Calculated properties

r2SCAN + spin-orbit coupling gives hole-type charge carriers in orthorhombic SrYAgSeS2 [No. 63] a Seebeck coefficient at 600 K and a carrier concentration of 1e+18 cm⁻³ of 646 μV K⁻¹, a Seebeck coefficient at 600 K and a carrier concentration of 1e+19 cm⁻³ of 449 μV K⁻¹, a Seebeck coefficient at 600 K and a carrier concentration of 1e+20 cm⁻³ of 262 μV K⁻¹ and a Seebeck coefficient at 600 K and a carrier concentration of 1e+21 cm⁻³ of 101 μV K⁻¹.

r2SCAN+U predicts that orthorhombic ErMn2O5 [No. 55] has an average electron effective mass of 4.30 m_e.

r2SCAN+U gives monoclinic Mn11Fe(PO4)12 [No. 6] a 300 K effective density of valence-band states NV of 9.8e+19 cm^-3, a separation of the two highest valence bands in the VBM spin channel of 0.04 eV and an energy separation between the spin-up and spin-down valence-band maxima of 0.03 eV.

r2SCAN+U+rVV10 predicts that monoclinic K2Cu(C2O4)2·4H2O [No. 14] has a magnetic moment of 0.04 μB/atom.

DFT-PBEsol predicts that orthorhombic ScPd2 [No. 70] has a wavenumber of the lowest-lying optical phonon at the Brillouin zone centre (negative if imaginary) of -41.64 cm^-1.

PET-OMat-S (machine-learned potential) gives trigonal TlMgYCl6 [No. 149] a wavenumber of the lowest-lying optical phonon at the Brillouin zone centre (negative if imaginary) of 33.40 cm^-1.

DFT-r2SCAN predicts that monoclinic YPd2In2 [No. 11] has a 5p orbital population per In atom (occupied states) of 2.2 and a DOS-weighted average of E − EF over occupied In 5p states of -2.78 eV.

DFT-r2SCAN predicts that monoclinic CuZnV2O7 [No. 5] (300 K) has a size of cubic forces relative to harmonic forces in per cent for classical thermal motion of 16, a percent 4-phonon contribution to τ⁻¹ of heat-carrying phonons of 31 and a coherence contribution to lattice thermal conductivity in percent of 33.

DFT-r2SCAN predicts that Gd3Si5 in contact with Ga2AsSb (110) has a specific interface energy γi of -0.13 J/m2.

As measured, SiC (6H, P63mc) has a hole mass of 1 m_e (p-type, Hall measurements). DFT-r2SCAN predicts that 6H-carborundum [No. 186] (+1.5% shear, axes [1-100] and [11-20]) has a hole eff. mass (directional harmonic avg.) of 0.683 m_e, a median optical excitation energy of 8.014 eV, a strain energy of 1.509 meV/atom and a shear stress τ of 3.115 GPa.

DFT-r2SCAN gives hexagonal VIrGe [No. 187] a ρλ along the worst axis of 24.0 ×10⁻¹⁶ Ω m².

derived from HSE06, and from the study of a defect (r2SCAN, against HSE06's band edges, with one trapped carrier's self-interaction removed) predicts that Li on the Mg site in monoclinic Mg2ZnS3 [No. 9] has a distance from the dopant's acceptor transition level to the nearer of the VBM and CBM of 0.98 eV.

r2SCAN with HSE06 band edges predicts that N on the O site in monoclinic Mg2Ge3O8 [No. 12] (4i Wyckoff site with reduced coordinates (0.1, 0, 0.37)) (remark: further charges may be stable) has a number of unpaired electrons in the 0 charge state of 1 and a number of unpaired electrons in the -1 charge state of 0.00.

DD-RSH-CAM gives Nb on the Ti site in PX-phase lead(II) titanate a (+1/0) charge transition level above the VBM of 3.58 eV and a donor ionization energy (+1/0) of 0.76 eV.

r2SCAN + spin-orbit coupling predicts that orthorhombic Sr2Pb [No. 62] (remark: The undoped crystal's own electrons and holes change the coefficient by 10 μV/K or more up to 10¹⁹ per cm³ at 600 K and up to 10²⁰ at 900 K, and the second set's often at heavier doping and lower temperature too. Those values, of which some even have their sign reversed, hang on the gap, and on giving electrons and holes the same relaxation time. r2SCAN usually makes a gap too narrow. HSE06 gives these bands a gap of 0.12 eV) has a S_undoped(300 K) with DOS scattering of -415 μV K⁻¹, a S_undoped(600 K) with DOS scattering of -206 μV K⁻¹ and a S_undoped(900 K) with DOS scattering of -145 μV K⁻¹.

DFT-r2SCAN predicts that largely disordered Y3Tc in contact with amorphous hafnium oxide, interfacial oxygen 4.5 nm⁻² (remark: a learned potential made the glass) has a vacuum work function of the separated metal slab of 3.080 eV.

r2SCAN+rVV10 gives rhombohedral ordered Ba0.5Ca0.5Se [No. 166] an energy separation between the two highest valence bands of 0.03 eV.

DFT-HSE06 predicts that hexagonal TiPdGe [No. 194] has a calculated electronic band gap of 0.00 eV.

r2SCAN+U predicts that manganese(II) metasilicate clinopyroxene has a heat capacity per unit mass at 300 K of 0.656 kJ/(kg K).

r2SCAN+rVV10 gives orthorhombic AgHgCl [No. 31] an energy above the hull (EAH) of 57 meV/atom, an atomisation energy per atom of 2.18 eV atom⁻¹, a crystal density of 8.11 g/cm3 and a formation energy with SOC of -0.426 eV atom⁻¹.

DFT-r2SCAN gives hexagonal MgHfZn4 [No. 191] an electric field gradient Vzz at Mg of -1.80 ×10²¹ V/m², a ηQ(Mg) of 0.00, a magnitude of the Mg quadrupole coupling constant of 8.68 MHz, a Mg NQR frequency ν_NQR (highest line) of 2.61 MHz, an electric field gradient Vzz at Hf of -5.82 ×10²¹ V/m² and a ηQ(Hf) of 0.00.

DFT-HSE06 gives triclinic TlCoBr4 [No. 2] a calculated electronic band gap of 0.36 eV.

r2SCAN+rVV10 gives monoclinic silicon(II) chloride (SiCl2) [No. 15] a density of states effective mass for electrons of 2.2 m_e, an effective density of states at the conduction band edge at 300 K of 8.3e+19 cm^-3, an energy separation to the next conduction band of 0.00 eV, a hole effective mass of 8.0 m_e, an effective hole mass for density of states calculations of 11 m_e and a 300 K effective density of valence-band states NV of 9.7e+20 cm^-3.

DFT-r2SCAN predicts that tetragonal Co2ZnIn5 [No. 84] has a magnetic moment of 0.12 μB/atom.